Calculated properties

Formula  Space group  Method  Calculated Eg [eV]
Cd3PI3  No. 6  G0W0 with spin-orbit coupling  2.5